We ran r²SCAN on PdRh3Ti8 (P4/mmm) and found that its E_above_hull is 2 meV atom⁻¹, its cohesive energy per atom is 5.44 eV atom⁻¹, its total DOS at the Fermi energy is 0.48 per eV per atom, its γ_band is 13.7 mJ/(mol K²) and its D_calc is 7.18 g/cc.
When Sn2Rh2Ba (P2_1/c) is calculated with r²SCAN, the E_above_hull is 6 meV atom⁻¹, the cohesive energy per atom is 4.54 eV atom⁻¹, the total DOS at the Fermi energy is 0.44 per eV per atom, the γ_band is 5.20 mJ/(mol K²), the D_calc is 7.55 g/cc and the formation enthalpy with spin-orbit coupling is -0.655 eV atom⁻¹.
We ran r²SCAN on Pd2ScSb (I4/mmm) and found that its E_above_hull is 91 meV atom⁻¹, its cohesive energy per atom is 4.56 eV atom⁻¹, its total DOS at the Fermi energy is 0.19 per eV per atom, its γ_band is 1.80 mJ/(mol K²), its D_calc is 8.90 g/cc and its formation enthalpy with spin-orbit coupling is -0.856 eV atom⁻¹.
When CrRh2 (Cmcm) is calculated with r²SCAN, the E_above_hull is 47 meV atom⁻¹, the cohesive energy per atom is 4.90 eV atom⁻¹, the total DOS at the Fermi energy is 0.88 per eV per atom, the γ_band is 6.21 mJ/(mol K²) and the D_calc is 10.56 g/cc.
We ran r²SCAN on BiRh8Y3 (R3m) and found that its E_above_hull is 29 meV atom⁻¹, its cohesive energy per atom is 5.44 eV atom⁻¹, its total DOS at the Fermi energy is 0.49 per eV per atom, its γ_band is 13.8 mJ/(mol K²), its D_calc is 10.22 g/cc and its formation enthalpy with spin-orbit coupling is -0.571 eV atom⁻¹.
When Mg2TiAu3 (P4/mmm) is calculated with r²SCAN, the E_above_hull is 21 meV atom⁻¹, the cohesive energy per atom is 3.61 eV atom⁻¹, the total DOS at the Fermi energy is 0.45 per eV per atom, the γ_band is 6.42 mJ/(mol K²), the D_calc is 10.98 g/cc and the formation enthalpy with spin-orbit coupling is -0.562 eV atom⁻¹.
We ran r²SCAN on Y7S8 (Fm-3m) and found that its E_above_hull is 0.0 meV atom⁻¹, its cohesive energy per atom is 5.84 eV atom⁻¹, its total DOS at the Fermi energy is 0.32 per eV per atom, its γ_band is 11.2 mJ/(mol K²) and its D_calc is 4.35 g/cc.
When GdB12H12 (Cc) is calculated with r²SCAN, the E_above_hull is 0.0 meV atom⁻¹, the cohesive energy per atom is 4.54 eV atom⁻¹, the total DOS at the Fermi energy is 0.30 per eV per atom, the γ_band is 17.5 mJ/(mol K²) and the D_calc is 2.17 g/cc.
When Pd9NbSc2 (P4/mmm) is calculated with r²SCAN, the E_above_hull is 0.0 meV atom⁻¹, the cohesive energy per atom is 5.03 eV atom⁻¹, the total DOS at the Fermi energy is 0.16 per eV per atom, the γ_band is 4.4 mJ/(mol K²) and the D_calc is 10.17 g/cc.
When Pt9RhSc2 (P4/mmm) is calculated with r²SCAN, the E_above_hull is 28 meV atom⁻¹, the cohesive energy per atom is 6.11 eV atom⁻¹, the total DOS at the Fermi energy is 0.88 per eV per atom, the γ_band is 24.8 mJ/(mol K²), the D_calc is 17.35 g/cc and the formation enthalpy with spin-orbit coupling is -0.708 eV atom⁻¹.
When Zn4AgBa5 (P4/mmm) is calculated with r²SCAN, the E_above_hull is 35 meV atom⁻¹, the cohesive energy per atom is 2.07 eV atom⁻¹, the total DOS at the Fermi energy is 0.89 per eV per atom, the γ_band is 21.0 mJ/(mol K²) and the D_calc is 5.15 g/cc.
We ran r²SCAN on GaRh4Mn2Ge (R-3m) and found that its E_above_hull is 0.0 meV atom⁻¹, its cohesive energy per atom is 5.03 eV atom⁻¹, its total DOS at the Fermi energy is 0.14 per eV per atom, its γ_band is 2.56 mJ/(mol K²) and its D_calc is 10.09 g/cc.
When In4Ir4Sr3 (I-43m) is calculated with r²SCAN, the E_above_hull is 38 meV atom⁻¹, the cohesive energy per atom is 4.40 eV atom⁻¹, the total DOS at the Fermi energy is 0.62 per eV per atom, the γ_band is 16.2 mJ/(mol K²), the D_calc is 9.13 g/cc and the formation enthalpy with spin-orbit coupling is -0.446 eV atom⁻¹.
We ran r²SCAN on NaBaFe4As4 (Cmmm) and found that its E_above_hull is 0.0 meV atom⁻¹, its cohesive energy per atom is 3.82 eV atom⁻¹, its total DOS at the Fermi energy is 0.44 per eV per atom, its γ_band is 10.3 mJ/(mol K²) and its D_calc is 5.50 g/cc.
We ran r²SCAN on InAg2F6 (P2_1/c) and found that its E_above_hull is 59 meV atom⁻¹, its cohesive energy per atom is 3.39 eV atom⁻¹, its total DOS at the Fermi energy is 0.21 per eV per atom, its γ_band is 4.41 mJ/(mol K²) and its D_calc is 5.12 g/cc.
When Sn2Pd2Mg5 (Cmce) is calculated with r²SCAN, the E_above_hull is 126 meV atom⁻¹, the cohesive energy per atom is 2.92 eV atom⁻¹, the total DOS at the Fermi energy is 0.41 per eV per atom, the γ_band is 8.64 mJ/(mol K²), the D_calc is 5.06 g/cc and the formation enthalpy with spin-orbit coupling is -0.334 eV atom⁻¹.
We ran r²SCAN on Pd14MnZr (P4/mmm) and found that its E_above_hull is 24 meV atom⁻¹, its cohesive energy per atom is 4.47 eV atom⁻¹, its total DOS at the Fermi energy is 0.85 per eV per atom, its γ_band is 32.0 mJ/(mol K²) and its D_calc is 11.16 g/cc.
When BiPt3SbSe2 (C2/m) is calculated with r²SCAN, the E_above_hull is 48 meV atom⁻¹, the cohesive energy per atom is 4.21 eV atom⁻¹, the total DOS at the Fermi energy is 0.28 per eV per atom, the γ_band is 4.62 mJ/(mol K²), the D_calc is 11.52 g/cc and the formation enthalpy with spin-orbit coupling is -0.307 eV atom⁻¹.
When Ba3Cu2RuO9 (P-3m1) is calculated with r²SCAN, the E_above_hull is 77 meV atom⁻¹, the cohesive energy per atom is 4.80 eV atom⁻¹, the total DOS at the Fermi energy is 0.52 per eV per atom, the γ_band is 18.4 mJ/(mol K²) and the D_calc is 6.82 g/cc.
We ran r²SCAN on Ga3Ir2La3 (Cmcm) and found that its E_above_hull is 35 meV atom⁻¹, its cohesive energy per atom is 5.12 eV atom⁻¹, its total DOS at the Fermi energy is 0.72 per eV per atom, its γ_band is 13.68 mJ/(mol K²), its D_calc is 9.10 g/cc and its formation enthalpy with spin-orbit coupling is -0.801 eV atom⁻¹.
We ran r²SCAN on Ir5NiS8 (F-43m) and found that its E_above_hull is 80 meV atom⁻¹, its cohesive energy per atom is 4.98 eV atom⁻¹, its total DOS at the Fermi energy is 0.55 per eV per atom, its γ_band is 18.3 mJ/(mol K²), its D_calc is 9.10 g/cc and its formation enthalpy with spin-orbit coupling is -0.412 eV atom⁻¹.
We ran r²SCAN on AlFe4La (Cmmm) and found that its E_above_hull is 120 meV atom⁻¹, its cohesive energy per atom is 4.40 eV atom⁻¹, its total DOS at the Fermi energy is 0.61 per eV per atom, its γ_band is 8.58 mJ/(mol K²) and its D_calc is 6.58 g/cc.
We ran r²SCAN on PtRuGd2 (P4/mmm) and found that its E_above_hull is 9 meV atom⁻¹, its cohesive energy per atom is 5.77 eV atom⁻¹, its total DOS at the Fermi energy is 0.24 per eV per atom, its γ_band is 2.28 mJ/(mol K²), its D_calc is 12.17 g/cc and its formation enthalpy with spin-orbit coupling is -0.744 eV atom⁻¹.
We ran r²SCAN on SrIrPdGaSn (P4/nmm) and found that its E_above_hull is 75 meV atom⁻¹, its cohesive energy per atom is 4.46 eV atom⁻¹, its total DOS at the Fermi energy is 0.49 per eV per atom, its γ_band is 5.80 mJ/(mol K²), its D_calc is 9.06 g/cc and its formation enthalpy with spin-orbit coupling is -0.623 eV atom⁻¹.